{"compound": "TaPd", "space_group": "P4/nmm, No. 129", "method": "DFT (r2SCAN)", "remark": "metallic, and in good metals electrons carry most of the heat", "electronic heat conductivity λe at room temperature by the Wiedemann–Franz–Lorenz law [W/mK]": 50, "Pugh's ductility index (B/G)": 2.82, "longitudinal acoustic velocity [km s⁻¹]": 4.73, "transverse sound velocity [km s⁻¹]": 2.32, "average elastic wave velocity vm [km s⁻¹]": 2.61, "Debye temperature [K]": 305, "minimum lattice thermal conductivity κ_min [W/mK]": 0.81}
{"compound": "Sc2PdAu", "space_group": "P4/mmm", "method": "DFT (r2SCAN)", "remark": "metallic, and in good metals electrons carry most of the heat", "electronic heat conductivity λe at room temperature by the Wiedemann–Franz–Lorenz law [W/mK]": 31, "Pugh's ductility index (B/G)": 3.16, "longitudinal acoustic velocity [km s⁻¹]": 4.40, "transverse sound velocity [km s⁻¹]": 2.07, "average elastic wave velocity vm [km s⁻¹]": 2.33, "Debye temperature [K]": 262, "minimum lattice thermal conductivity κ_min [W/mK]": 0.68}
{"compound": "Ir2Si", "space_group": "Pnma", "method": "DFT (r2SCAN)", "remark": "metallic, and in good metals electrons carry most of the heat", "electronic heat conductivity λe at room temperature by the Wiedemann–Franz–Lorenz law [W/mK]": 16, "Pugh's ductility index (B/G)": 2.58, "longitudinal acoustic velocity [km s⁻¹]": 5.20, "transverse sound velocity [km s⁻¹]": 2.63, "average elastic wave velocity vm [km s⁻¹]": 2.95, "Debye temperature [K]": 369, "minimum lattice thermal conductivity κ_min [W/mK]": 1.0}
{"compound": "Re3As7", "space_group": "Im-3m, No. 229", "method": "DFT (r2SCAN)", "remark": "metallic, and in good metals electrons carry most of the heat", "electronic heat conductivity λe at room temperature by the Wiedemann–Franz–Lorenz law [W/mK]": 1.7, "Pugh's ductility index (B/G)": 1.93, "longitudinal acoustic velocity [km s⁻¹]": 5.25, "transverse sound velocity [km s⁻¹]": 2.91, "average elastic wave velocity vm [km s⁻¹]": 3.24, "Debye temperature [K]": 375, "minimum lattice thermal conductivity κ_min [W/mK]": 0.93}
{"compound": "Ni3RhAl4", "space_group": "P4/mmm", "method": "DFT (r2SCAN)", "remark": "metallic, and in good metals electrons carry most of the heat", "electronic heat conductivity λe at room temperature by the Wiedemann–Franz–Lorenz law [W/mK]": 98, "Pugh's ductility index (B/G)": 1.94, "longitudinal acoustic velocity [km s⁻¹]": 6.90, "transverse sound velocity [km s⁻¹]": 3.81, "average elastic wave velocity vm [km s⁻¹]": 4.25, "Debye temperature [K]": 550, "minimum lattice thermal conductivity κ_min [W/mK]": 1.5}
{"compound": "LaZnSi", "space_group": "P63/mmc, No. 194", "method": "DFT (r2SCAN)", "remark": "metallic, and in good metals electrons carry most of the heat", "electronic heat conductivity λe at room temperature by the Wiedemann–Franz–Lorenz law [W/mK]": 13, "Pugh's ductility index (B/G)": 1.31, "longitudinal acoustic velocity [km s⁻¹]": 5.37, "transverse sound velocity [km s⁻¹]": 3.30, "average elastic wave velocity vm [km s⁻¹]": 3.64, "Debye temperature [K]": 384, "minimum lattice thermal conductivity κ_min [W/mK]": 0.83}
{"compound": "Sc3ZnAl3Ge2", "space_group": "P-62m, No. 189", "method": "DFT (r2SCAN)", "remark": "metallic, and in good metals electrons carry most of the heat", "electronic heat conductivity λe at room temperature by the Wiedemann–Franz–Lorenz law [W/mK]": 17, "Pugh's ductility index (B/G)": 1.56, "longitudinal acoustic velocity [km s⁻¹]": 6.31, "transverse sound velocity [km s⁻¹]": 3.71, "average elastic wave velocity vm [km s⁻¹]": 4.11, "Debye temperature [K]": 471, "minimum lattice thermal conductivity κ_min [W/mK]": 1.1}
{"compound": "zeta-V4C3", "method": "DFT (r2SCAN)", "remark": "metallic, and in good metals electrons carry most of the heat", "electronic heat conductivity λe at room temperature by the Wiedemann–Franz–Lorenz law [W/mK]": 22, "Pugh's ductility index (B/G)": 1.65, "longitudinal acoustic velocity [km s⁻¹]": 9.18, "transverse sound velocity [km s⁻¹]": 5.31, "average elastic wave velocity vm [km s⁻¹]": 5.90, "Debye temperature [K]": 823, "minimum lattice thermal conductivity κ_min [W/mK]": 2.4}